Simulation summary

| Formula | Space group | System | Theory | Remark | Result |
|---|---|---|---|---|---|
| HoHg (110) (Pm-3m) on La$_2$Zr$_2$O$_7$ (110) (Fd-3m) | - | - | r2SCAN+rVV10 | - | shortest interatomic distance across the interface 2.14 angstrom; interface dipole 1.55 eV |
| Rh$_3$Se$_2$ | #15 | - | DFT-HSE06 | - | calculated E$_g$ 0.0 eV |
| Pb$_4$SnSe$_5$ | #166 | - | r2SCAN+rVV10 shifted to the HSE06 gap | - | calculated absorption edge offset above E$_g$ 0.17 eV; threshold energy for direct absorption of 10 per micrometer 1.49 eV; α at 589 nm (direct transitions only) 33 per μm; photovoltaic efficiency limit of a 0.5 μm film from direct optical transitions 12.0 % |
| NpSbSe | #129 | - | MVS | - | electronic density of states near the Fermi level (within about 0.2 eV) 1.470 states/eV per atom; degree of spin polarisation around E$_F$ 63.23 %; maximum spin magnetic moment on a single atom 1.929 μB |
| BiIn$_2$TaO$_8$ | #65 | - | DFT-r2SCAN | - | calculated E$_g$ 0.7 eV |
| Mn$_2$(SO$_4$)$_3$ | #148 | at a temperature of 600 K | r2SCAN+U | - | frequency below which phonons contribute 50% of κ$_L$ in 100 nm grains 49 cm-1 |
| NbFeNi$_2$ | #123 | - | OFR2 | - | electronic density of states near the Fermi level (within about 0.4 eV) 0.645 states/eV per atom; degree of spin polarisation around E$_F$ -60.54 %; maximum spin magnetic moment on a single atom 1.091 μB |
| RbTmO$_2$ | #166 | Zr-for-Tm substitution | DD-RSH-CAM | further charges may be stable; 4f levels left out | (+1/0) donor level above the valence band 6.16 eV; (+1/0) donor level below the conduction band 0.65 eV |